First-principles data

r²SCAN+rVV10 predicts that 43.6In2O3–49.6SnO2–6.8Ga2O3 glass (mol%) (remark: a learned potential made the glass; this method failed its lab check; its conductivities tend to be low) has a thermal conductivity at room temperature from Allen-Feldman theory of 0.788 W/(m K) and a thermal diffusivity D at room temperature of 0.318 mm²/s.

r²SCAN+rVV10 predicts that TlBrF (Pm) has a ΔEf of -1.36 eV/atom.

r²SCAN+U gives ScWF6 (R-3) a frequency of the highest phonon mode of 654 1/cm, a highest longitudinal-optic mode frequency at the Brillouin zone centre of 654 1/cm, an average phonon frequency of 275 1/cm, a Debye temperature from the mean phonon frequency of 528 K, a largest phonon band gap of 73 1/cm and a zero-point energy correction of 51.2 meV per atom.

r²SCAN predicts that orthorhombic Zr6IrZn5 (Cmmm, #65) has a volume-normalized absorption cross section of a small nanosphere in water (400–700 nm) of 14 μm²/μm³ and a volume-normalized absorption cross section of a small nanosphere in water (700–1350 nm) of 4.4 μm²/μm³.

r²SCAN predicts that orthorhombic CuInHfSeS2 (Cmcm, #63) has a static dielectric constant ε0 of 61.5.

HSE06 predicts that monoclinic TiCoNi4Al4 (Cm, #8) (remark: doubtful: it includes the strain energy of another functional's geometry) has a ΔEf of -0.59 eV/atom.

PBEsol predicts that tetragonal HfAgGa2 (P4/mmm, #123) (at the lattice parameters of NbAgGa2) has an e-ph resistivity at room temperature (I ∥ ab) of 14.76 μΩ·cm, a c-axis ρe-ph at room temperature of 8.849 μΩ·cm, a total EPC strength λ of 0.278 and an electronic mean free path at room temperature of 12.36 nm.

r²SCAN+U predicts that orthorhombic MgCoSnO4 (Imma, #74) (evaluated at temperature T = 600 K) has a phonon thermal conductivity along the a axis of 9.2 W/(m K), a lattice thermal conductivity along the b axis of 11 W/(m K) and a κph ∥ c of 8.8 W/(m K).

r²SCAN+rVV10 predicts that rock salt YAs (Fm-3m, #225) has a K0 of 84 GPa.

Experiment gives InTe (I4/mcm) a formation enthalpy of -17.2 kcal/mol (298 K). r²SCAN+rVV10 predicts that cubic InTe (Fm-3m, #225) has a ΔEf of -0.39 eV/atom.

r²SCAN gives rhombohedral Mg2Pd3Sn (R-3m, #166) a density of states at the Fermi energy of 0.20 per eV per atom.

r²SCAN predicts that amorphous Hf41Al31Sr28 oxide (remark: a learned potential made the glass) has a static dielectric constant ε0 of 13.960.

r²SCAN gives tetragonal BaCo2Sn2 (I4/mmm, #139) a mass density of 6.930 g/cc, a mean nearest-neighbour distance of 2.776 Å, a unit cell dimension a of 4.516 Å, a unit-cell parameter c of 11.58 Å and a mean bond length between the Co site and its 4 nearest neighbours of 2.569 Å.

r²SCAN gives Zr3Mn2Ga (P4/mmm) a Ga 4p orbital occupancy per atom of 2.3 and a DOS-weighted average of E − EF over occupied Ga 4p states of -2.70 eV.

HSE06 gives rhombohedral TiP3TeO12 (R3c, #161) a calculated E_gap with SO coupling of 0.00 eV.

r²SCAN with HSE06 band edges gives S_{Zn} in cubic ZnSc2S4 (Fd-3m, #227) (at the allowed chemical potentials that minimize its formation energy) (remark: further charges may be stable) a formation energy (charge +2, Fermi level at VBM) of 1.25 eV, a formation energy (charge +1, Fermi level at VBM) of 1.43 eV and a formation energy (charge 0, Fermi level at VBM) of 1.85 eV.

r²SCAN+U gives CePu2O4 (Fd-3m) a magnetic moment at the Ce site of 1.12 μ_B and a magnetic moment at the O site of -0.04 μ_B.

r²SCAN predicts that monoclinic Sr2Cu(BO3)2 (P2_1/c, #14) has a u_rms(B) along a at 298 K of 0.098 Å, a b-axis RMS displacement of B at 298 K of 0.074 Å, a root-mean-square displacement of boron along the c axis at 298 K of 0.085 Å, a u_rms(O) along a at 298 K of 0.112 Å, a b-axis RMS displacement of O at 298 K of 0.086 Å and a root-mean-square displacement of oxygen along the c axis at 298 K of 0.105 Å.

r²SCAN predicts that the (212) surface of CaCu4Zn5In2 (P4/mbm) has a surface energy γ of 1.10 J m-2.

LDA gives C49 TiSi2 (Cmcm, #63) an average DOS within approximately ±0.4 eV of the Fermi level of 0.276 states/eV per atom.

r²SCAN+rVV10 gives tetragonal VSiTe (P4/nmm, #129) a DOS-weighted average of E − EF over occupied Te 5p states of -3.19 eV.

r²SCAN+rVV10 predicts that orthorhombic In2SnSe4 (Pnma, #62) has a mass density of 6.26 g/cc, a formation energy with respect to competing phases of 17 meV per atom and a cohesive energy of 3.40 eV/atom.

r²SCAN+rVV10 with HSE06 band edges predicts that Na_{Ba} in rock salt BaTe (Fm-3m, #225) (at the allowed chemical potentials that minimize its formation energy) (remark: further charges may be stable) has a formation energy (charge +1, Fermi level at VBM) of 1.32 eV, a formation energy (charge 0, Fermi level at VBM) of 1.04 eV and a formation energy (charge -1, Fermi level at VBM) of 1.33 eV.

r²SCAN predicts that Mg5PtAu4 (P4/mmm) has a bandwidth of hyperbolic dispersion of 0.00 eV and a mean ε2 over 800–2500 nm (interband only, no Drude term) of 34.